Calculated properties

* C18H15Cl3PSb [P-1]: r2SCAN+rVV10 shifted to the HSE06 gap energy at which direct absorption first reaches 1 per micrometre 3.86 eV, theoretical absorption edge offset above E<sub>g</sub> 0.16 eV, energy at which direct absorption first reaches 10 per micrometre 3.94 eV, absorption coefficient at 589 nm from direct transitions 0.00 per μm, limiting efficiency of a 0.5-micrometre-thick solar cell based on the direct absorption spectrum 0.2 %
* tetragonal Cs<sub>3</sub>MnBr<sub>5</sub> [#140]: r2SCAN+U+rVV10 shifted to the HSE06 gap energy at which direct absorption first reaches 1 per micrometre 5.07 eV, theoretical absorption edge offset above E<sub>g</sub> 0.12 eV, energy at which direct absorption first reaches 10 per micrometre 5.98 eV, absorption coefficient at 589 nm from direct transitions 0.00 per μm, limiting efficiency of a 0.5-micrometre-thick solar cell based on the direct absorption spectrum 0.0 %
* Ca2TbUO6 [R3]: r2SCAN+U shifted to the HSE06 gap (remark: 4f levels left out) energy at which direct absorption first reaches 1 per micrometre 4.28 eV, theoretical absorption edge offset above E<sub>g</sub> 0.23 eV, energy at which direct absorption first reaches 10 per micrometre 5.69 eV, absorption coefficient at 589 nm from direct transitions 0.00 per μm, limiting efficiency of a 0.5-micrometre-thick solar cell based on the direct absorption spectrum 0.0 %
* CsCdHfF7 [Cmcm]: r2SCAN shifted to the HSE06 gap energy at which direct absorption first reaches 1 per micrometre 8.06 eV, theoretical absorption edge offset above E<sub>g</sub> 0.67 eV, energy at which direct absorption first reaches 10 per micrometre 8.67 eV, absorption coefficient at 589 nm from direct transitions 0.00 per μm, limiting efficiency of a 0.5-micrometre-thick solar cell based on the direct absorption spectrum 0.0 %
* C6H4Cl2O2 [P21/c]: r2SCAN+rVV10 shifted to the HSE06 gap energy at which direct absorption first reaches 1 per micrometre 4.84 eV, theoretical absorption edge offset above E<sub>g</sub> 0.05 eV, energy at which direct absorption first reaches 10 per micrometre 5.01 eV, absorption coefficient at 589 nm from direct transitions 0.00 per μm, limiting efficiency of a 0.5-micrometre-thick solar cell based on the direct absorption spectrum 0.0 %
* CsPrSiO4 [P21/m]: r2SCAN shifted to the HSE06 gap (remark: 4f levels left out) energy at which direct absorption first reaches 1 per micrometre 6.39 eV, theoretical absorption edge offset above E<sub>g</sub> 0.15 eV, energy at which direct absorption first reaches 10 per micrometre 7.24 eV, absorption coefficient at 589 nm from direct transitions 0.00 per μm, limiting efficiency of a 0.5-micrometre-thick solar cell based on the direct absorption spectrum 0.0 %
* Li6Zn3(BO3)4 [P-1]: r2SCAN shifted to the HSE06 gap energy at which direct absorption first reaches 1 per micrometre 6.29 eV, theoretical absorption edge offset above E<sub>g</sub> 0.68 eV, energy at which direct absorption first reaches 10 per micrometre 7.26 eV, absorption coefficient at 589 nm from direct transitions 0.00 per μm, limiting efficiency of a 0.5-micrometre-thick solar cell based on the direct absorption spectrum 0.0 %
* tetragonal Ba<sub>2</sub>YTaO<sub>6</sub> [#87]: r2SCAN shifted to the HSE06 gap energy at which direct absorption first reaches 1 per micrometre 5.29 eV, theoretical absorption edge offset above E<sub>g</sub> 0.21 eV, energy at which direct absorption first reaches 10 per micrometre 5.57 eV, absorption coefficient at 589 nm from direct transitions 0.00 per μm, limiting efficiency of a 0.5-micrometre-thick solar cell based on the direct absorption spectrum 0.0 %
* CsTlNiF6 [Imma]: r2SCAN+U shifted to the HSE06 gap energy at which direct absorption first reaches 1 per micrometre 3.58 eV, theoretical absorption edge offset above E<sub>g</sub> 0.47 eV, energy at which direct absorption first reaches 10 per micrometre 5.46 eV, absorption coefficient at 589 nm from direct transitions 0.00 per μm, limiting efficiency of a 0.5-micrometre-thick solar cell based on the direct absorption spectrum 1.2 %
* triclinic C<sub>32</sub>H<sub>30</sub>CoN<sub>2</sub>O<sub>10</sub> [#2]: r2SCAN+rVV10 shifted to the HSE06 gap energy at which direct absorption first reaches 1 per micrometre 4.68 eV, theoretical absorption edge offset above E<sub>g</sub> 0.62 eV, energy at which direct absorption first reaches 10 per micrometre 6.39 eV, absorption coefficient at 589 nm from direct transitions 0.00 per μm, limiting efficiency of a 0.5-micrometre-thick solar cell based on the direct absorption spectrum 0.0 %
* hexagonal Cs<sub>5</sub>CdNi<sub>4</sub>F<sub>15</sub> [#194]: r2SCAN+U shifted to the HSE06 gap energy at which direct absorption first reaches 1 per micrometre 6.16 eV, theoretical absorption edge offset above E<sub>g</sub> 0.19 eV, energy at which direct absorption first reaches 10 per micrometre 7.51 eV, absorption coefficient at 589 nm from direct transitions 0.00 per μm, limiting efficiency of a 0.5-micrometre-thick solar cell based on the direct absorption spectrum 0.0 %
* monoclinic NaY(NH<sub>2</sub>)<sub>4</sub> [#9]: r2SCAN shifted to the HSE06 gap energy at which direct absorption first reaches 1 per micrometre 4.54 eV, theoretical absorption edge offset above E<sub>g</sub> 0.13 eV, energy at which direct absorption first reaches 10 per micrometre 5.81 eV, absorption coefficient at 589 nm from direct transitions 0.00 per μm, limiting efficiency of a 0.5-micrometre-thick solar cell based on the direct absorption spectrum 0.0 %
* monoclinic Na<sub>3</sub>GdI<sub>6</sub> [#5]: r2SCAN+rVV10 shifted to the HSE06 gap energy at which direct absorption first reaches 1 per micrometre 4.22 eV, theoretical absorption edge offset above E<sub>g</sub> 0.23 eV, energy at which direct absorption first reaches 10 per micrometre 5.14 eV, absorption coefficient at 589 nm from direct transitions 0.00 per μm, limiting efficiency of a 0.5-micrometre-thick solar cell based on the direct absorption spectrum 0.0 %
* orthorhombic Ca<sub>2</sub>VO<sub>4</sub> [#55]: r2SCAN+U shifted to the HSE06 gap energy at which direct absorption first reaches 1 per micrometre 3.34 eV, theoretical absorption edge offset above E<sub>g</sub> 0.19 eV, energy at which direct absorption first reaches 10 per micrometre 4.76 eV, absorption coefficient at 589 nm from direct transitions 0.00 per μm, limiting efficiency of a 0.5-micrometre-thick solar cell based on the direct absorption spectrum 1.3 %
* Rb2HPO4·2H2O [P21/c]: r2SCAN shifted to the HSE06 gap energy at which direct absorption first reaches 1 per micrometre 7.61 eV, theoretical absorption edge offset above E<sub>g</sub> 1.05 eV, energy at which direct absorption first reaches 10 per micrometre 8.48 eV, absorption coefficient at 589 nm from direct transitions 0.00 per μm, limiting efficiency of a 0.5-micrometre-thick solar cell based on the direct absorption spectrum 0.0 %
* Co4(C2O4)(PO4)2·2H2O [P21/c]: r2SCAN+U+rVV10 shifted to the HSE06 gap energy at which direct absorption first reaches 1 per micrometre 4.38 eV, theoretical absorption edge offset above E<sub>g</sub> 0.12 eV, energy at which direct absorption first reaches 10 per micrometre 5.66 eV, absorption coefficient at 589 nm from direct transitions 0.00 per μm, limiting efficiency of a 0.5-micrometre-thick solar cell based on the direct absorption spectrum 0.0 %